Simulation summary

G0W0 from r2SCAN, with spin-orbit coupling where it matters, averaged at 300 K, over all directions run on rhombohedral BaTiO3 (space group R3m) finished: mean hole mass by G0W0 = 2.05 mₑ